Calculated properties

compound	space group	functional	remark	result
B2 MgSc	-	DFT (r2SCAN)	-	unit cell volume (2 atoms) 46.57 Å³
cubic KTaO$_3$	-	DFT-LDA	-	cell volume V (Z = 1) 61.46 Å³; volume per atom 12.29 Å³
Au$_2$Zn$_3$	R$\bar{3}$m, #166	hybrid DFT (HSE06)	-	unit cell volume (hexagonal axes) 236.9 Å³; number of formula units Z 3
Cr3Si	Fm-3m	MS2	doubtful	cell volume V 185.7 Å³; number of atoms in the cell 16
ordered Hf$_{0.5}$Zr$_{0.5}$O$_2$	P$\bar{4}$m2, #115	DFT (PBE)	-	conventional cell volume 68.49 Å³; number of atoms in the cell 6
Cs$_2$Cu$_2$Cl$_2$IBr	Amm2, #38	DFT (r2SCAN)	-	unit cell volume 512.5 Å³; number of atoms in the cell 16; volume per atom 32.03 Å³
SnO	Pca2$_1$, #29	r²SCAN+rVV10	-	volume of the unit cell (Z = 4) 152.2 Å³; volume per atom 19.02 Å³
Sr$_{16}$LaHf$_{15}$O$_{47}$F	P1, #1	r²SCAN0	-	volume of the conventional unit cell (Z = 1) 1101 Å³; volume per atom 13.76 Å³
PbO	P6$_3$/mmc, #194	hybrid DFT (HSE06)	-	unit cell volume (Z = 2) 69.67 Å³; volume per atom 17.42 Å³
ilmenite-type ZnTiO$_3$	R$\bar{3}$, #148	DFT (r2SCAN)	-	unit cell volume (hexagonal axes, 30 atoms) 309.0 Å³
Bi$_2$Mn$_2$O$_7$	C2/m, #12	r²SCAN+U	-	conventional cell volume (Z = 2) 340.3 Å³
Sc2Au2Cd3	R-3m	DFT (r2SCAN)	-	volume of the unit cell (hexagonal axes) 433.2 Å³; number of formula units Z 3; volume per atom 20.63 Å³
AgV$_3$O$_8$	C2/m, #12	DFT (r2SCAN)	-	volume of the unit cell 334.1 Å³; number of atoms in the cell 24
SbSeI	Pnma, #62	rev-vdW-DF2	-	unit cell volume (12 atoms) 382.2 Å³
Lu$_2$PdZnO$_6$	R$\bar{3}$, #148	BEEF-vdW	-	cell volume (hexagonal axes) 372.1 Å³; number of formula units Z 3; volume per atom 12.40 Å³
ThPo	P$\bar{6}$m2, #187	r²SCAN+rVV10	-	cell volume V 66.76 Å³; number of formula units Z 1; volume per atom 33.38 Å³